First-principles data

[DFT (PBEsol)] NiCaPH (P63mc, hexagonal): formation energy from the elements = -0.6 eV per atom
[r2SCAN+rVV10] Sn2ZnHgP4 (I-42m, tetragonal): formation energy from the elements = -0.1 eV per atom
[DFT (r2SCAN)] AuAg3La6 (P21/m, monoclinic): formation energy from the elements = -0.3 eV per atom
[DFT (r2SCAN)] Pt2ZrScCa (I-4m2, tetragonal): formation energy from the elements = -1.0 eV per atom
[r2SCAN+rVV10] C17H11NO4 (P-1, triclinic): formation energy from the elements = -0.2 eV per atom
[MACE-MPA-0 (machine-learned potential)] TiZrV2Si2 (I4mm): formation energy from the elements = -0.7 eV per atom
[revTPSS] LuOsSi3 (I4mm) (remark: doubtful: the pseudopotential, basis or grid may have caused an error): formation energy from the elements = -0.6 eV per atom
[DFT (r2SCAN)] Ga6In8O21 (P63/m, hexagonal): formation energy from the elements = -1.9 eV per atom
[DFT (r2SCAN)] MoMn3N4 (P63/mmc, hexagonal): formation energy from the elements = -0.6 eV per atom
[r2SCAN+U] InMnF5 (Immm, orthorhombic): formation energy from the elements = -2.8 eV per atom
[r2SCAN+D3(BJ)-ATM] Li6OTe2 (P-3m1, trigonal): formation energy from the elements = -1.4 eV per atom
[HSE06+D3] SnBi2Br2 (R-3m, rhombohedral): formation energy from the elements = -0.4 eV per atom
[DFT (r2SCAN)] Cu4PtPdNiCo3 (P4/mmm, tetragonal): formation energy from the elements = -0.1 eV per atom
[DFT (r2SCAN)] RuMnV2 (P4/mmm, tetragonal): formation energy from the elements = -0.3 eV per atom
[optB88-vdW] GaBi2Se4 (R-3m, rhombohedral): formation energy from the elements = -0.4 eV per atom
[SCAN] Rb2AsOF5 (I4mm, tetragonal) (remark: doubtful: it includes the strain energy of another functional's geometry): formation energy from the elements = -2.6 eV per atom